Computed values

crystal  space group  method  net spin moment [μB per atom]
TlGd2Cu3S5  Cmcm  DFT-r2SCAN  0.00